Computed values

P63/mmc RhTe(10-11) on P-1 HfZrO4(001) [baddeleyite (001)] / r2SCAN+rVV10 / minimum interfacial distance: 2.20 angstrom / dipole potential step across the interface: 0.07 eV
AgGeF5 (space group C2/c), electrons / r2SCAN with spin–orbit coupling / thermopower at 300 K for a doping level of 1e+18 cm⁻³: -417 μV K⁻¹ / thermopower at 300 K for a doping level of 1e+19 cm⁻³: -225 μV K⁻¹ / thermopower at 300 K for a doping level of 1e+20 cm⁻³: -75 μV K⁻¹
PrLi₃Sb₂ (space group No. 164), (01-11) facet, Li-terminated, with Sb beneath / r2SCAN / workfunction: 3.66 eV
PbKBP₂O₈ (space group No. 9) / G₀W₀@r2SCAN / computed difference between the direct and fundamental G0W0 band gaps without excitonic effects: 0.07 eV
CdAl4As4S (space group R3m) / r2SCAN / rms displacement of S along c at 298 K: 0.088 angstrom / square root of the mean-square displacement (MSD) of S along an axis normal to c at 298 K: 0.109 angstrom
SnHf₄SiC₂ (space group No. 187) / r2SCAN / CIELAB lightness L*: 74 / CIELAB a* (+ red, − green): 2 / CIE b*: -1 / C* (CIELAB color): 2
CrW₃B₄ (space group No. 44), (100) facet, 7.7 Å film / v2-sregTM / computed band-gap energy: 0.00 eV
V6Cr5Mn (space group Immm) / r2SCAN / average atomic basin volume of vanadium from Bader analysis: 11.4 Å^3 / average atomic basin volume of chromium from Bader analysis: 13.8 Å^3 / average atomic basin volume of manganese from Bader analysis: 15.0 Å^3
Ag₂SrBaP₂ (space group No. 164), CB electrons / r2SCAN with spin–orbit coupling (remark: The undoped crystal's own electrons and holes change the coefficient by 10 μV/K or more up to 10¹⁹ per cm³ at 600 K and up to 10²⁰ at 900 K, and the second set's often at heavier doping and lower temperature too. Those values, of which some even have their sign reversed, hang on the gap, and on giving electrons and holes the same relaxation time. r2SCAN usually makes a gap too narrow. HSE06 gives these bands a gap of 0.72 eV) / peak τ-scaled power factor σS²/τ at 300 K: 21 ×10¹⁰ W/(m K² s) / peak τ-scaled power factor σS²/τ at 600 K: 41 ×10¹⁰ W/(m K² s) / peak τ-scaled power factor σS²/τ at 900 K: 61 ×10¹⁰ W/(m K² s)
hexagonal Li3P (space group P63/mmc), O on P's site / DD-RSH-CAM / (+1/0) donor level above the valence band: 1.65 eV / (+1/0) donor level below the conduction band: 0.04 eV
MgNd₂Ge₂ (space group No. 127) / anisotropic Eliashberg theory in r2SCAN / anisotropic Migdal–Eliashberg critical temperature Tc calculated with r²SCAN: 0.0 K
zinc (0001)/TiO2-terminated barium titanate (001) interface / r2SCAN+rVV10 with HSE06 band edges / n-type Schottky barrier: 0.02 eV
LaNiAs (space group P-6m2) / r2SCAN / dNN(Ni–As): 2.40 angstrom / dNN(La–As): 3.16 angstrom
amorphous Al76Si24 oxynitride with 37% N / r2SCAN+rVV10 (remark: a learned potential made the glass) / mean Born effective charge (BEC) on aluminum atoms: 2.75 e / mean Born effective charge (BEC) on nitrogen atoms: -2.26 e / mean Born effective charge (BEC) on oxygen atoms: -1.95 e / mean Born effective charge (BEC) on silicon atoms: 3.10 e
PbRaTeO₆ (space group No. 149) / r2SCAN / average atomic basin volume of radium from Bader analysis: 30.7 Å^3 / average atomic basin volume of lead from Bader analysis: 14.4 Å^3 / average atomic basin volume of tellurium from Bader analysis: 8.8 Å^3 / average atomic basin volume of oxygen from Bader analysis: 16.7 Å^3
Zn₂IrSc₃ (space group No. 65) / r2SCAN / ε1 at 633 nm: -1.6 / imaginary relative permittivity (2nk) at 633 nm: 17
Ga₃AlO₆ (space group No. 146) / r2SCAN / a: 4.938 angstrom / lattice constant c: 13.35 angstrom / ρ_calc: 5.871 g cm⁻³ / mean distance to the closest neighbouring atom: 1.905 angstrom / d_min(Al–first shell): 1.876 angstrom / maximum first-shell bond length around aluminum: 1.965 angstrom
AlYTeO₆ (space group No. 163) / r2SCAN / static k value: 11.7
Cu₂BiO₄ (space group No. 70) / r2SCAN (remark: has imaginary modes) / wavenumber of the most imaginary phonon mode: -369 cm-1
tellurium dioxide (space group No. 15) / HSE06+BSE / exciton binding energy (lowest direct state): 0.746 eV / photon energy of the first optically allowed exciton resonance: 4.033 eV / refractive index at 589 nm including excitonic effects: 2.357; vs observed: TeO2 (paratellurite, P41212): refractive index = 2.41 (single crystal)
Cr₃V₃Sb₂ (space group No. 155), at 20 GPa / r2SCAN / density of states N(E) averaged over approximately EF ± 0.2 eV: 0.683 states/eV per atom
Zn₇AuPt₂ (space group No. 156), (11-20) facet, 8.5 Å film / SevenNet-0 (machine-learned potential) / surface energy: 0.72 J m-2
Al₃CoMn₂ (space group No. 123) / r2SCAN / ε1 at 633 nm: 0.21 / imaginary relative permittivity (2nk) at 633 nm: 18
WHfSi (space group No. 62) / r2SCAN+rVV10 / density of states N(E) averaged over approximately EF ± 0.4 eV: 0.369 states/eV per atom
Rb2NaPuCl6 (space group P21/c) / r2SCAN+rVV10 / energy above the convex hull: 26 meV/atom / E_coh per atom: 3.82 eV/atom / ρ_calc: 3.62 g cm⁻³ / heat of formation with spin-orbit effects included: -2.367 eV/atom
scandium oxysulfide (space group No. 194), antisite sulfur on the oxygen sublattice, in the growth that favours it most / r2SCAN with HSE06 band edges / E_form (EF at midgap): 2.31 eV
C4H12Cl2FeO4 (space group P21/c) / r2SCAN+rVV10 / TN: 4.9 K / mean-field critical temperature: 8.1 K / θCW: -8.4 K / spin-wave bandwidth: 1.1 meV / speed of the fastest magnons: 0.71 km s⁻¹ / velocity of the slowest spin waves: 0.23 km s⁻¹
Sn₂Mg₆La (space group No. 123) / r2SCAN / resistivity × MFP, worst axis: 23.1 ×10⁻¹⁶ Ω m²
ErCuS2 (space group Pnma) / r2SCAN / shear modulus G: 35.1 GPa / elastic modulus: 91.9 GPa / Poisson's coefficient ν: 0.31 / ρ_calc: 6.07 g cm⁻³ / K: 80.3 GPa / universal elastic anisotropy index: 0.30; vs observed: ErCuS2 (orthorhombic ErCuS2 type, P212121): density = 6 g/cm³ (X-ray density)
Ti₂ON₂ (space group No. 1) / r2SCAN / effective mass of holes in a direction inclined at 3° to [101]: 0.63 mₑ / effective mass of holes in a direction inclined at 7° to [011]: 2.3 mₑ / effective mass of holes in a direction inclined at 7° to [110]: 6.4 mₑ
LaSc2Au4Zn (space group R-3m) / r2SCAN / intensity reflection coefficient at 450 nm: 46 % / intensity reflection coefficient at 550 nm: 50 % / intensity reflection coefficient at 633 nm: 61 % / intensity reflection coefficient at 650 nm: 63 %
(NH4)(N3O4) (space group P21/c) / r2SCAN+rVV10 / energy above the convex hull: 327 meV/atom / E_coh per atom: 3.63 eV/atom / ρ_calc: 1.94 g cm⁻³; vs observed: density = 1.812 g/cm³ (solid, 293 K)